{"formula": "ScNiRuIn", "sg": "Pmmm", "xc": "r2SCAN", "states at the Fermi level [per eV per atom]": 0.19}